Calculated properties

MnZn7Ge4O16 in P-1 | PBE+U | unit cell volume (28 atoms): 338.8 Å³
In2Ga2NSb3 in Pmm2 | r²SCAN+SOC | unit cell volume (8 atoms): 209.9 Å³
Cu2MgGeTe4 in I-42m | PET-OMat-S+D3(BJ) (machine-learned potential) | unit cell volume (Z = 2): 445.3 Å³ | volume per atom: 27.83 Å³
LiIr6P4 in P-6m2 | DFT-r2SCAN | unit cell volume (Z = 1): 154.2 Å³
CsNa2LaCl6 in R3 | r²SCAN+D3(BJ)-ATM | unit cell volume (hexagonal axes, 30 atoms): 899.8 Å³
Ba4Pd2TiO8 in Immm | DFT-HSE06 | unit cell volume: 463.2 Å³ | number of formula units Z: 2 | volume per atom: 15.44 Å³
Na2CO3 in C2/m | DFT-PBE | unit cell volume: 287.3 Å³ | number of atoms in the cell: 24
Al2PSb in Pmc21 | DFT-HSE06 | unit cell volume (8 atoms): 196.2 Å³ | volume per atom: 24.52 Å³
Zr3Ta2AlC2 in P3m1 | DFT-PBEsol | unit cell volume: 129.6 Å³ | number of atoms in the cell: 8
Mg2BrI3 in Pm | DFT (LDA) | unit cell volume: 183.5 Å³ | number of formula units Z: 1 | volume per atom: 30.58 Å³
BaZrO3 in I4/mcm | DFT-PBE | unit cell volume (20 atoms): 304.0 Å³ | volume per atom: 15.20 Å³
Fe5Co2Pt in R3m | DFT-HSE06 | unit cell volume (hexagonal axes): 304.3 Å³ | number of atoms in the cell: 24
CuAu-I ordered InGaAs2 in P-4m2 | revPBE | unit cell volume: 108.9 Å³ | number of formula units Z: 1
MgLuCu2 in Amm2 | MACE-MPA-0 (machine-learned potential) | unit cell volume (Z = 2): 149.0 Å³
BiAlO3 in I4/mcm | SevenNet-0 (machine-learned potential) | unit cell volume (Z = 4): 219.4 Å³
PtIn2 in I4/mcm | r²SCAN+SOC | unit cell volume (12 atoms): 244.7 Å³
Hg3In2GaTe3I3 in P31m | HSE06+D3(BJ) | unit cell volume (Z = 1): 404.4 Å³
WAl4 in Cm | rev-vdW-DF2 | unit cell volume (30 atoms): 482.4 Å³
γ-Cu3Sn in Fm-3m | DFT-r2SCAN | unit cell volume (Z = 4): 225.0 Å³
Zr3Pd4Sb4 in I-42m | DFT-PBEsol | unit cell volume: 492.6 Å³ | number of formula units Z: 2 | volume per atom: 22.39 Å³
Li2GeF6 in P-31m | DFT-r2SCAN | unit cell volume: 86.58 Å³ | number of formula units Z: 1
EuZnSbF in P4/nmm | DFT-PBEsol | unit cell volume: 162.1 Å³ | number of formula units Z: 2 | volume per atom: 20.27 Å³
Na2AgF4 in P21/c | DFT-r2SCAN | unit cell volume: 189.6 Å³ | number of atoms in the cell: 14
KYPt2As2 in P63/mmc | DFT-r2SCAN | unit cell volume (12 atoms): 279.0 Å³